Compound & Symmetry & Case & Theory & Electron band mass [m0] \\
\hline
F$_8$ORe$_2$ & C2/m & - & r²SCAN+rVV10 & 16.00 \\
CdClI & P2$_1$/m & +1.2% strain applied along the [001] axis & DFT (LDA) & 0.29 \\
Ga$_4$SSe$_3$ & P6$_3$mc & -1.2% strain applied along the [1$\bar{1}$00] axis & rev-vdW-DF2 & 0.13 \\
GeMg$_2$P$_4$Sn & I$\bar{4}$ & - & DFT-HSE06 & 0.39 \\
RaMgCr2O8 & P-3m1 & - & DFT-r2SCAN & 5.70 \\
Cs2BaOsO6 & Fm-3m & - & DFT-r2SCAN & 0.91 \\
Bi$_2$NpO$_6$ & Pnnm & - & DFT-r2SCAN & 6.70 \\
B$_2$O$_{25}$S$_6$Zn$_4$ & P$\bar{3}$ & - & DFT-r2SCAN & 0.60 \\
CsRb2UF6 & R3 & - & r²SCAN+U & 0.58 \\
At$_3$Cs$_2$K & P$\bar{3}$m1 & - & r²SCAN+rVV10 & 0.30 \\
BaN & C2/m & - & r²SCAN+rVV10 & 2.10 \\
CdPSbSn & I2$_1$2$_1$2$_1$ & - & HSE06 with spin–orbit coupling & 0.05 \\
GaInK$_2$O$_4$ & I$\bar{4}$ & - & DFT-r2SCAN & 0.40 \\
Al$_4$MgO$_8$V & R3m & - & r²SCAN+U & 0.41 \\
MgAl2Se2S2 & P-4 & 2 + 2 superlattice & DFT-PBEsol & 0.39 \\
Mg$_2$Mn$_3$O$_8$ & R$\bar{3}$m & - & r²SCAN+U & 1.10 \\